Simulation summary

We ran PBE on Na4(BO3)Cl in No. 160 and found that its total magnetic moment is 0.00 μB per formula unit. When Pr2TiAlO6 in No. 148 is calculated with LDA (remark: another spin order may be lower), the total magnetic moment is 5.00 μB per formula unit. When Ba16Ti7SnSe32 in No. 8 is calculated with HSEsol, the total spin moment is 0.00 μB/formula unit. We ran r²SCAN on Mg2AlO2N in No. 139 and found that its total magnetic moment is 0.00 μB per formula unit.